Q: What does DFT-HSE06 give for NaPdInF6 [No. 163]?
A: The calculated band gap is 4.23 eV.

Task: estimate the DFT-r2SCAN result for FeNi9Ge2 [No. 123].
Answer: Fe 3d projected DOS at the Fermi level (states/eV per Fe atom) 0.081, Ni 3d projected DOS at the Fermi level (states/eV per Ni atom) 0.52, Ge 4s projected DOS at the Fermi level (states/eV per Ge atom) 0.021 and Ge 4p projected DOS at the Fermi level (states/eV per Ge atom) 0.12

Q: What does PBEsol+DMFT give for NbS2 [P-6m2]?
A: The largest persistent d-electron local moment in the paramagnet is 0.237 μ_B, the highest instantaneous on-site magnetic moment of the d electrons is 1.689 μ_B and the ratio of the quasiparticle effective mass to the band mass is 1.160.

Task: estimate the DFT-r2SCAN result for FePd5 [P-62m].
Answer: spin polarization near E_F -52.81 % and highest spin moment of any atom 3.613 μ_B

Task: estimate the r2SCAN+rVV10 result for PtTaSe4 [C2/m].
Answer: E_form -0.57 eV per atom

Task: estimate the r2SCAN with HSE06 band edges result for a substitutional N dopant in 4H-germanium (Wyckoff position 4f (1/3, 2/3, 0.16), most favorable growth conditions for the defect).
Answer: energy of defect formation with the Fermi level at the gap centre 3.35 eV

Task: estimate the DFT-r2SCAN result for Sr2CePtO6 [P21/c].
Answer: E above hull 0.0 meV atom⁻¹, cohesive energy 5.64 eV per atom, theoretical density 7.13 g/cm^3 and formation enthalpy with spin-orbit coupling -2.626 eV per atom

Task: estimate the r2SCAN+U result for Ba2SmMoO6 [No. 2].
Answer: electric field gradient V_zz at Ba 4.09 ×10²¹ V/m², asymmetry parameter η of the Ba EFG tensor 0.70, Ba quadrupolar coupling constant C_Q (absolute value) 23.3 MHz, frequency of the uppermost Ba NQR line 12.6 MHz, electric field gradient V_zz at Mo 7.07 ×10²¹ V/m² and asymmetry parameter η of the Mo EFG tensor 0.13

Task: estimate the r2SCAN+rVV10 result for a randomly substituted solid solution of (Bi0.979La0.021)2S3 [No. 62].
Answer: volume per atom 25.1 Å^3/atom

Task: estimate the r2SCAN+U result for K3NiNp2O9 [No. 156].
Answer: number of electrons in occupied 3p states per K atom 6.0, potassium 3p band centre (filled states only, valence band top at zero) -11.60 eV, number of electrons in occupied 3d states per Ni atom 8.1, nickel 3d band centre (filled states only, valence band top at zero) -2.62 eV, number of electrons in occupied 6d states per Np atom 1.8 and neptunium 6d band centre (filled states only, valence band top at zero) -3.39 eV

Q: What does DFT-r2SCAN give for DyZn5 [No. 191]?
A: The electron-phonon resistivity at 300 K is 18.0 μΩ cm.

Task: estimate the r2SCAN+U result for AlCrSnO6 [P42nm].
Answer: rms displacement of O along c at 298 K 0.062 Å and u_rms of O perpendicular to c at 298 K 0.071 Å

Task: estimate the r2SCAN+rVV10 result for the (10-1) surface of BaP2 [No. 14] (Ba-terminated, with Ba and P beneath).
Answer: E_vac − E_F 2.86 eV

Task: estimate the DFT-r2SCAN result for Ag7Cu [No. 166] (-1% (0001) biaxial strain).
Answer: lattice strain Δd/d_0 of the (0001) planes 0.905 %

Task: estimate the DFT-PBEsol result for HfAuCu4 [No. 216] (under an applied pressure of 8 GPa).
Answer: min. optical phonon freq. at Γ (imag. as negative) 115.5 cm^-1

Task: estimate the r2SCAN+U+rVV10 result for ordered Cs0.5Li0.5FeCl4 [No. 12].
Answer: E(VB) − E(VB−1) in the spin channel of the valence-band maximum 0.03 eV

Q: What does DFT (LDA) give for aluminium niobate [No. 216]?
A: The E_form is -2.94 eV per atom.

Task: estimate the DFT-r2SCAN result for Sc3RuAl3Si2 [P-62m].
Answer: number of electrons in occupied 3p states per Si atom 3.2 and centroid of the occupied Si 3p PDOS (E_F = 0) -3.10 eV

Q: What does DFT-r2SCAN give for Pt2MnAl [I4/mmm]?
A: The DOS at the Fermi level (SOC included) is 0.27 per eV per atom and the spin-orbit-corrected cohesive energy E_coh is 5.13 eV per atom.

Q: What does DFT-r2SCAN give for Co2NiPt [P4/mmm]?
A: The shear modulus is 95.7 GPa, the Young's modulus E is 251 GPa, the Poisson's coefficient ν is 0.31, the theoretical density is 12.8 g/cm^3, the hydrostatic bulk modulus is 224 GPa and the universal anisotropy index A^U is 2.4.

Q: What does DFT-HSE06 give for Sr2CuNSe [No. 123]?
A: The calculated band gap is 0.98 eV.

Task: estimate the DFT-r2SCAN result for Co2FeSn3 [No. 65] (remark: not the ground state; doubtful: it relaxed to a cell whose proportions differ from the given one's by over 8%; without LO-TO splitting).
Answer: top zone-centre optical mode 263 cm^-1

Q: What does DFT-r2SCAN give for strontium diazenide [No. 139]?
A: The rms displacement of Sr along c at 298 K is 0.084 Å, the u_rms of Sr perpendicular to c at 298 K is 0.091 Å, the rms displacement of N along c at 298 K is 0.090 Å and the u_rms of N perpendicular to c at 298 K is 0.106 Å.

Q: What does DFT-PBEsol give for ordered Ca2AuAs0.5P0.5 [No. 10]?
A: The B_0 is 40 GPa.

Q: What does r2SCAN+rVV10 give for cubic HfO2(111) covered by Ti3B4(001)?
A: The minimum atom–atom distance between film and substrate is 2.01 Å.

Q: What does DFT-r2SCAN give for a-Fe-Co-B-Si (31 at.% Co, 20 at.% B and 10 at.% Si, balance Fe) (remark: a learned potential made the glass; this method failed its lab check)?
A: The κ_ph at 300 K is 0.89 W/(m·K).

Task: estimate the r2SCAN with HSE06 band edges result for a substitutional Al impurity at the Ge site in ordered Ge0.5Si0.5S2 [No. 82] (remark: further charges may be stable).
Answer: E(0/1-) - E_VBM 0.84 eV and E_CBM - E(0/1-) 2.74 eV

Q: What does DFT-r2SCAN give for CuSc2SeS3 [No. 166]?
A: The Cu 3d projected DOS at the Fermi level (states/eV per Cu atom) is 0.79, the Sc 3d projected DOS at the Fermi level (states/eV per Sc atom) is 0.11, the Se 4p projected DOS at the Fermi level (states/eV per Se atom) is 0.70 and the S 3p projected DOS at the Fermi level (states/eV per S atom) is 0.39.

Task: estimate the DFT-r2SCAN result for NaSi2N3 [No. 36] (600 K).
Answer: upper cut-off frequency enclosing 50% of the integrated spectral thermal conductivity κ(ω) 106 cm^-1 and upper cut-off frequency enclosing 90% of the integrated spectral thermal conductivity κ(ω) 407 cm^-1

Q: What does r2SCAN+rVV10 give for RbEuBr3 [No. 140]?
A: The basal-plane hole effective mass is 18 m_e and the c-axis hole effective mass is 25 m_e.

Q: What does DFT-r2SCAN give for ordered Cs0.5Rb0.5CuS0.5Se0.5 [No. 8] (superlattice period 2 + 2)?
A: The E_form is -0.87 eV per atom.

Task: estimate the r2SCAN+rVV10 result for a-Si–B–C–H (37 at.% Si, 18 at.% B, 5 at.% C and 40 at.% H, 2.195 g/cc) (remark: a learned potential made the glass; the alloy has partly unmixed; this method failed its lab check; its conductivities tend to be low).
Answer: κ at 300 K in the Allen-Feldman model 0.615 W/(m·K) and α(300 K) 0.291 mm²/s